Simulation summary

| compound | symmetry | case | method | result |
|---|---|---|---|---|
| Hf2Pd2Ge | P4/mbm | - | r2SCAN | ħω_p 4.03 eV; root-mean-square Fermi velocity 5.71 ×10⁵ m/s; resistivity–mean free path product (ρλ) 17.6 ×10⁻¹⁶ Ω m²; ωp,min 2.66 eV; largest principal plasma frequency 5.89 eV; product of resistivity and electron mean free path along the most favourable axis 8.44 ×10⁻¹⁶ Ω m² |
| orthorhombic terbium cobaltite | - | - | r2SCAN+U | stiffness coefficient c44 101 GPa; stiffness coefficient c55 139 GPa; stiffness coefficient c66 130 GPa |
| RaCuCmS3 | Cmcm | - | r2SCAN+rVV10 shifted to the HSE06 gap | calculated offset of the absorption onset above the band gap 0.62 eV; energy at which direct absorption first reaches 10 per micrometre 3.51 eV; direct-transition absorption coefficient α(589 nm) 0.00 per μm; theoretical maximum power conversion efficiency of a 0.5 μm thick solar cell from direct absorption 5.6 % |
| Ag4Al | C2/m | Pd substituting for Ag, 1 in 24 | PBEsol | substitution energy -0.72 eV |